Simulation summary

formula, space group, case, theory, E_ads^RPA(CO) [eV]
C49 TiSi2, Cmcm, "(131) surface, sites: 2", "RPA, on RPBE's structures", -1.01